Simulation summary

## AlZnSbTe in R3m, La_Zn defect
the study of a defect in HSE06 (with r2SCAN+rVV10's lattice and size correction) results
defect's acceptor level by HSE06, above the valence-band top: 2.03 eV
defect's deepest level by HSE06, from the nearer band edge: 0.41 eV
La's donor level below the conduction-band bottom, by HSE06: 0.41 eV

## WErO₄Cl in C2/m, F_O defect
the study of a defect in HSE06 (on r2SCAN's structures) results
remark: 4f levels left out
defect's acceptor level by HSE06, above the valence-band top: 3.96 eV
defect's deepest level by HSE06, from the nearer band edge: 1.37 eV
dopant donor level below the conduction-band bottom, by HSE06: 1.37 eV